ordered W0.75Mo0.25Se2 [Pm] / vdW-DF-cx / volume of the conventional unit cell (12 atoms): 251.0 Å³ / volume per atom: 20.92 Å³
Y2CoPdC [C2/m] / PET-OMat-S (machine-learned potential) / volume of the conventional unit cell (Z = 2): 178.1 Å³ / volume per atom: 17.81 Å³
Ti3Fe3B [Fd-3m] / PBE / volume of the conventional unit cell: 1460 Å³ / number of formula units Z: 16
2H-SiGe / PBE / volume of the conventional unit cell: 88.30 Å³ / number of formula units Z: 2
KAgSnF6 [P312] / BLYP / volume of the conventional unit cell (Z = 1): 175.5 Å³ / volume per atom: 19.50 Å³
CaPb7Zr4Ti4O24 [Fmm2] / r2SCANh / volume of the conventional unit cell: 2149 Å³ / number of atoms in the cell: 160
LaMnAs [P4/nmm] / vdW-DF-C09 / volume of the conventional unit cell (6 atoms): 120.5 Å³
Ba3Sb2O [Cmcm] / r2SCAN+rVV10 / volume of the conventional unit cell: 809.0 Å³ / number of formula units Z: 4
CsMnOsO6 [P-31m] / PBEsol / volume of the conventional unit cell: 292.8 Å³ / number of atoms in the cell: 18
ordered YTa0.5Nb0.5O4 [C2] / MACE-MPA-0 (machine-learned potential) / volume of the conventional unit cell (24 atoms): 306.1 Å³
rock-salt vanadium(IV) carbide / r²SCAN / volume of the conventional unit cell: 71.20 Å³ / number of atoms in the cell: 8
CsCuCl2 [Cmcm] / PET-OMAD-S (machine-learned potential) / volume of the conventional unit cell (16 atoms): 409.1 Å³
Li2SiN2 [Ibam] / HSE06 / volume of the conventional unit cell: 192.2 Å³ / number of atoms in the cell: 20 / volume per atom: 9.610 Å³
BaGaIO6 [P312] / r²SCAN / volume of the conventional unit cell (Z = 1): 134.2 Å³ / volume per atom: 14.91 Å³
B2CTe [P3m1] / LDA / volume of the conventional unit cell (4 atoms): 48.90 Å³ / volume per atom: 12.22 Å³
L12 Pt3In [Pm-3m] / PBEsol / volume of the conventional unit cell: 63.66 Å³ / number of atoms in the cell: 4